At the r²SCAN+rVV10 shifted to the HSE06 gap level, KBr·H2O in No. 51 shows a refractive index for 589 nm light polarised parallel to the a-axis of 1.52, a refractive index along the b axis at 589 nm of 1.57 and an index of refraction for c-polarized light (589 nm) of 1.56.
According to r²SCAN+rVV10 shifted to the HSE06 gap, the calcium thulium indium chloride CaTmInCl6 in No. 163 has a refractive index at 589 nm (E ⊥ c) of 1.84 and an index of refraction for c-polarized light (589 nm) of 1.83.